r2SCAN+rVV10 with HSE06 band edges gives a film of LaBr3(10-10) [P63/m] on BaAl2O4(0001) [P6322] a valence-band edge of LaBr3 above that of BaAl2O4 of -0.0640 eV and a conduction-band edge of LaBr3 above that of BaAl2O4 of -1.29 eV.
r2SCAN+rVV10 with HSE06 band edges predicts that a film of LiNbO2(0001) [P63/mmc] on SiSe2(100) [Ibam] has a valence-band edge of LiNbO2 above that of SiSe2 of 2.50 eV and a conduction-band edge of LiNbO2 above that of SiSe2 of 2.20 eV.
r2SCAN+rVV10 with HSE06 band edges predicts that a film of Cu2GeS3(010) [Cc] on BaSnO3(110) [Pm-3m] has a valence-band edge of Cu2GeS3 above that of BaSnO3 of 2.32 eV and a conduction-band edge of Cu2GeS3 above that of BaSnO3 of 0.967 eV.
r2SCAN+rVV10 with HSE06 band edges gives a film of PbS(100) [Fm-3m] on Ca4As2O(001) [I4/mmm] a valence-band edge of PbS above that of Ca4As2O of 0.368 eV.
r2SCAN+rVV10 with HSE06 band edges gives C2/c BiO2(100) on Pmc21 AlGaN2(100) [wurtzite (11-20)] a valence-band edge of BiO2 above that of AlGaN2 of -1.13 eV and a conduction-band edge of BiO2 above that of AlGaN2 of -3.21 eV.
r2SCAN+rVV10 with HSE06 band edges gives a film of CsPbF3(110) [Pm-3m] on BeO(11-20) [P63mc] a valence-band edge of CsPbF3 above that of BeO of 2.19 eV and a conduction-band edge of CsPbF3 above that of BeO of -4.65 eV.
HSE06 gives I-42d ZnSnP2(110) on P-4m2 AlGaAs2(112) [zincblende (110)], fit 3 (remark: not checked against measurements) a valence-band edge of ZnSnP2 above that of AlGaAs2 of -0.08 eV and a conduction-band edge of ZnSnP2 above that of AlGaAs2 of -0.12 eV.
r2SCAN+rVV10 with HSE06 band edges gives a film of Xe(110) [Fm-3m] on Lu2SiO5(10-1) [C2/c] a valence-band edge of Xe above that of Lu2SiO5 of 0.0729 eV and a conduction-band edge of Xe above that of Lu2SiO5 of 0.526 eV.
r2SCAN+rVV10 with HSE06 band edges gives a film of GaN(11-20) [P63mc] on HfO2(100) [P42/nmc] a valence-band edge of GaN above that of HfO2 of 1.86 eV and a conduction-band edge of GaN above that of HfO2 of -1.25 eV. Measurements on the interface of GaN with HfO2 find a valence band offset of 0.3 eV (in size) and a conduction band offset of 1.7 eV (HfO2's edge is the higher, ALD HfO2, XPS).
r2SCAN+rVV10 with HSE06 band edges gives P-4m2 InGaSb2(100) [zincblende (110)] on P-4m2 CdZnTe2(100) [zincblende (110)] (remark: not checked against measurements) a valence-band edge of InGaSb2 above that of CdZnTe2 of 0.78 eV and a conduction-band edge of InGaSb2 above that of CdZnTe2 of -0.64 eV.
r2SCAN+rVV10 with HSE06 band edges predicts that a film of ZnGa2O4(100) [Fd-3m] on BaHfN2(001) [P4/nmm] has a valence-band edge of ZnGa2O4 above that of BaHfN2 of -3.13 eV and a conduction-band edge of ZnGa2O4 above that of BaHfN2 of -0.85 eV.
r2SCAN+rVV10 with HSE06 band edges predicts that Fm-3m CeO2(111) on P63/mmc Li3P(0001) has a valence-band edge of CeO2 above that of Li3P of -2.64 eV and a conduction-band edge of CeO2 above that of Li3P of -0.44 eV.
r2SCAN+rVV10 predicts that a film of CuInTe2(001) [I-42d] on CdSnAs2(100) [I-42d], lattice match 2 (remark: not checked against measurements) has a valence-band edge of CuInTe2 above that of CdSnAs2 of 0.70 eV and a conduction-band edge of CuInTe2 above that of CdSnAs2 of 0.99 eV.
r2SCAN+rVV10 with HSE06 band edges gives a film of TlBr(100) [Pm-3m] on PbTiO3(100) [P4mm] a valence-band edge of TlBr above that of PbTiO3 of 0.37 eV and a conduction-band edge of TlBr above that of PbTiO3 of -0.64 eV.
r2SCAN+rVV10 with HSE06 band edges gives a film of CaS(100) [Fm-3m] on Ba3V2O8(01-12) [R-3m] a valence-band edge of CaS above that of Ba3V2O8 of 2.57 eV and a conduction-band edge of CaS above that of Ba3V2O8 of 0.622 eV.
r2SCAN+rVV10 with HSE06 band edges gives P42/nmc ZrO2(001) on Pm-3m BaSnO3(100) a valence-band edge of ZrO2 above that of BaSnO3 of -1.03 eV and a conduction-band edge of ZrO2 above that of BaSnO3 of 2.08 eV.
r2SCAN+rVV10 with HSE06 band edges predicts that a film of Li2O(111) [Fm-3m] on ScAl3N4(010) [Cm] [wurtzite (11-20)] has a valence-band edge of Li2O above that of ScAl3N4 of -0.669 eV and a conduction-band edge of Li2O above that of ScAl3N4 of 0.958 eV.
r2SCAN+rVV10 with HSE06 band edges gives a film of SrO(100) [Fm-3m] on GaSb(110) [F-43m] a valence-band edge of SrO above that of GaSb of -2.21 eV and a conduction-band edge of SrO above that of GaSb of 1.95 eV.
r2SCAN+rVV10 with HSE06 band edges gives a film of AlSb(110) [F-43m] on ZrO2(100) [P42/nmc] a valence-band edge of AlSb above that of ZrO2 of 4.41 eV and a conduction-band edge of AlSb above that of ZrO2 of 0.28 eV.
r2SCAN+rVV10 with HSE06 band edges predicts that P-43m Cu3VSe4(110) on Fm-3m CeO2(110) has a valence-band edge of Cu3VSe4 above that of CeO2 of 2.12 eV and a conduction-band edge of Cu3VSe4 above that of CeO2 of 0.34 eV.
r2SCAN+rVV10 with HSE06 band edges predicts that F-43m BeS(110) on R-3m RbHoO2(10-14), fit 3 (remark: 4f levels left out) has a valence-band edge of BeS above that of RbHoO2 of 0.0568 eV and a conduction-band edge of BeS above that of RbHoO2 of -0.929 eV.
r2SCAN+rVV10 with HSE06 band edges gives Pnma TaVO5(010) on Fm-3m ThO2(111) a valence-band edge of TaVO5 above that of ThO2 of -0.92 eV and a conduction-band edge of TaVO5 above that of ThO2 of -3.45 eV.
r2SCAN+rVV10 gives a film of AgGaS2(110) [I-42d] on Si(110) [Fd-3m] (remark: this method missed its lab check) a valence-band edge of AgGaS2 above that of Si of -0.95 eV and a conduction-band edge of AgGaS2 above that of Si of -0.12 eV.
r2SCAN+rVV10 with HSE06 band edges predicts that a film of BiO2(001) [C2/c] on CaO2(001) [I4/mmm], lattice match 2 has a valence-band edge of BiO2 above that of CaO2 of -1.04 eV and a conduction-band edge of BiO2 above that of CaO2 of -3.84 eV.
r2SCAN+rVV10 with HSE06 band edges predicts that a film of HfO2(001) [P42/nmc] on KNbO3(100) [Amm2] has a valence-band edge of HfO2 above that of KNbO3 of -2.91 eV and a conduction-band edge of HfO2 above that of KNbO3 of 0.105 eV.
r2SCAN+rVV10 predicts that a film of CuInTe2(110) [I-42d] on AgGaTe2(110) [I-42d] (remark: not checked against measurements) has a valence-band edge of CuInTe2 above that of AgGaTe2 of 0.27 eV and a conduction-band edge of CuInTe2 above that of AgGaTe2 of -0.05 eV.
r2SCAN+rVV10 with HSE06 band edges predicts that I4/mmm Bi2O2Te(112) on P63/mmc InGaO3(0001) has a valence-band edge of Bi2O2Te above that of InGaO3 of 3.61 eV.
r2SCAN+rVV10 with HSE06 band edges gives a film of Ba4As2O(001) [I4/mmm] on Sr2GeSe4(010) [Ama2] a valence-band edge of Ba4As2O above that of Sr2GeSe4 of 2.00 eV and a conduction-band edge of Ba4As2O above that of Sr2GeSe4 of 0.50 eV.
r2SCAN+rVV10 with HSE06 band edges predicts that a film of SnS2(0001) [P-3m1] on CdSe(10-10) [P63mc] has a valence-band edge of SnS2 above that of CdSe of -1.15 eV and a conduction-band edge of SnS2 above that of CdSe of -0.32 eV.
r2SCAN+rVV10 with HSE06 band edges predicts that a film of GeSe(001) [Pnma] on CsBr(110) [Pm-3m] has a valence-band edge of GeSe above that of CsBr of 1.76 eV and a conduction-band edge of GeSe above that of CsBr of -2.47 eV.
r2SCAN+rVV10 with HSE06 band edges gives a film of InSb(111)A [F-43m] on Al2O3(0001) [R-3c] a valence-band edge of InSb above that of Al2O3 of 2.78 eV and a conduction-band edge of InSb above that of Al2O3 of -5.33 eV.
r2SCAN+rVV10 predicts that a film of HgCdTe2(001) [P-4m2] [zincblende (100)] on CdZnTe2(001) [P-4m2] [zincblende (100)], lattice match 2 (remark: not checked against measurements) has a valence-band edge of HgCdTe2 above that of CdZnTe2 of 0.13 eV and a conduction-band edge of HgCdTe2 above that of CdZnTe2 of -0.94 eV.